## tetragonal ZrTa3Si4Te4 [I4mm], +1.2% equibiaxial strain in (001)
rVV10 results
lowest optical phonon at the zone centre (negative if imaginary): 66.25 cm⁻¹

## hexagonal ZrCoC [P-62m]
r²SCAN results
remark: metallic, and in good metals electrons carry most of the heat
bulk over shear modulus: 1.81
longitudinal sound speed: 7.21 km/s
transverse sound speed: 4.07 km/s
mean sound speed: 4.53 km/s
Debye temperature: 599 K
minimum lattice thermal conductivity: 1.7 W/(m K)